Within DFT-r2SCAN, PbSiO<sub>3</sub> (lead(II) metasilicate) (Pm-3m) is found to have a cell volume V (5 atoms) of 51.15 Å³. Bi<sub>2</sub>CrS<sub>6</sub>Sb (P2<sub>1</sub>/c) was studied in r²SCAN+rVV10, where its unit cell volume equals 917.2 Å³ and its number of atoms in the cell equals 40.